DFT results

Crystal	Symmetry	Case	Theory	Remark	Result	measured
CdGaSbS	R3m	Ga on Cd's site	DFT-HSE06	-	transition level ε(+1/0) measured from the VBM 0.90 eV; transition level ε(+1/0) measured down from the CBM 0.01 eV	-
scheelite lutetium niobate	I4_1/a, no. 88	interstitial H (H_i)	DD-RSH-CAM	-	transition level ε(+1/0) measured from the VBM 4.82 eV; transition level ε(+1/0) measured down from the CBM 1.65 eV; transition level ε(0/-1) measured from the VBM 5.03 eV; transition level ε(0/-1) measured down from the CBM 1.44 eV	-
C7H7LiO4	P21/c	F on O's site, site 4e at 0.07 0.14 0.79	r²SCAN+rVV10 with HSE06 band edges	-	transition level ε(+1/-1) measured from the VBM 2.67 eV; transition level ε(+1/-1) measured down from the CBM 1.60 eV	-
Cu2HgSe2SnTe2	C2, no. 5	Hg-site Li (Li_Hg)	r²SCAN+rVV10 with HSE06 band edges	-	transition level ε(0/-1) measured from the VBM 0.04 eV; transition level ε(0/-1) measured down from the CBM 0.33 eV	-
beta-gallium oxide	-	O-site S paired with O-site C (S_O–C_O)	DFT-r2SCAN	C_O–S_O(+4) may not be converged; the host may rearrange around C_O–S_O(+4)	transition level ε(+4/+2) measured from the VBM 0.66 eV	-
diopside (calcium magnesium metasilicate)	-	O-site F (F_O), 8f (0.14, 0.25, 0.68)	DFT-HSE06	-	transition level ε(+1/-1) measured from the VBM 5.67 eV; transition level ε(+1/-1) measured down from the CBM 1.34 eV	-
monoclinic HfO2	P21/c	Al on Hf's site next to Ti on Hf's site	DFT-HSE06	the host may rearrange around Al_Hf–Ti_Hf(+1)	transition level ε(+1/0) measured from the VBM 0.56 eV; transition level ε(+1/0) measured down from the CBM 5.13 eV	-
HfO7Si2Sn	C2, no. 5	Hf vacancy (V_Hf)	DFT-HSE06	-	transition level ε(-2/-4) measured from the VBM 2.04 eV; transition level ε(-2/-4) measured down from the CBM 2.12 eV	-
ordered W0.75Mo0.25Se2	P-6m2, no. 187	Se vacancy (V_Se), 2h site at (1/3, 2/3, 0.44)	r²SCAN+rVV10 with HSE06 band edges	-	transition level ε(0/-1) measured from the VBM 0.89 eV; transition level ε(0/-1) measured down from the CBM 0.54 eV	-
NOS2Y3	C2/m, no. 12	Y vacancy (V_Y), 4i position, fractional coordinates 0.2, 0, 0.67	DFT-HSE06	-	transition level ε(+3/+2) measured from the VBM 0.52 eV; transition level ε(+3/+2) measured down from the CBM 2.71 eV; transition level ε(+2/+1) measured from the VBM 0.75 eV; transition level ε(+2/+1) measured down from the CBM 2.49 eV; transition level ε(+1/0) measured from the VBM 1.44 eV; transition level ε(+1/0) measured down from the CBM 1.80 eV	-
β-silicon carbide	-	Si-site Sc (Sc_Si)	DFT-HSE06	further charges may be stable	transition level ε(0/-1) measured from the VBM 0.59 eV; transition level ε(0/-1) measured down from the CBM 1.64 eV	SiC (6H, P63mc): defect level above the valence band = 0.24 eV (for Sc, acceptor, thermal ionisation); SiC (phase not stated): defect level above the valence band = 0.5 eV (for Sc, acceptor, thermal activation energy at low concentration)
Si5O(PO4)6 (silicon oxide phosphate)	R-3, no. 148	native Si interstitial (Si_i)	r²SCAN with HSE06 band edges	-	transition level ε(-1/-2) measured from the VBM 6.69 eV; transition level ε(-1/-2) measured down from the CBM 1.16 eV	-